Simulation summary

bcc Au was studied in PBEsol, where its conventional cell volume equals 34.62 Å³ and its number of atoms in the cell equals 2. Ge$_{3}$O$_{8}$Sn (#47) was studied in r²SCAN, where its conventional cell volume equals 120.8 Å³ and its number of formula units Z equals 1. Within optB88-vdW, AgBiCl$_{6}$Fr$_{2}$ (#225) is found to have a unit-cell volume of 1269 Å³, a number of atoms in the cell of 40 and a volume per atom of 31.72 Å³. KLi2Ca4Fe8As8P4 (C2/m) was studied in r²SCAN, where its conventional cell volume (Z = 2) equals 1010 Å³. Within rev-vdW-DF2, GaS$_{3}$Sb (#36) is found to have a cell volume (Z = 4) of 487.6 Å³. Within r²SCAN, Mo$_{5}$PdRh$_{4}$ (#123) is found to have a unit cell volume of 145.9 Å³ and a number of formula units Z of 1. SrMgIn2Al (I-4m2) was studied in PET-OMAD-S (machine-learned potential), where its unit-cell volume (Z = 2) equals 256.6 Å³. Within PBEsol, MgCd6SeTe6 (R3m) is found to have a unit cell volume (hexagonal axes) of 1387 Å³, a number of atoms in the cell of 42 and a volume per atom of 33.03 Å³. C$_{2}$GeTi$_{3}$ MAX phase was studied in PET-OMAD-S (machine-learned potential), where its volume of the unit cell (12 atoms) equals 144.0 Å³. MgYZn$_{4}$ (#191) was studied in optPBE-vdW, where its unit cell volume (Z = 1) equals 112.6 Å³. Ag$_{2}$S$_{3}$SeSiZn (#1) was studied in HSE06, where its cell volume equals 174.5 Å³ and its number of formula units Z equals 1. Within PBEsol, MgPb$_{3}$SeTe$_{3}$ (#160) is found to have a volume of the conventional unit cell (hexagonal axes) of 926.0 Å³, a number of atoms in the cell of 24 and a volume per atom of 38.58 Å³. Within r2SCAN+rVV10, P2O5 (Pmn21) is found to have a conventional cell volume of 506.9 Å³ and a number of formula units Z of 6. Within PET-OMAD-S (machine-learned potential), Sr4Mg4SnGe3 (Pm) is found to have a volume of the unit cell of 312.6 Å³ and a number of atoms in the cell of 12. (NH$_{4}$)$_{2}$CrF$_{5}$·6H$_{2}$O (#165) was studied in r2SCAN+U+rVV10, where its cell volume (Z = 2) equals 533.8 Å³. Within SevenNet-0+D3(BJ) (machine-learned potential), AlGaO$_{6}$Sc$_{2}$ (#146) is found to have a unit cell volume (hexagonal axes) of 313.6 Å³ and a number of formula units Z of 3.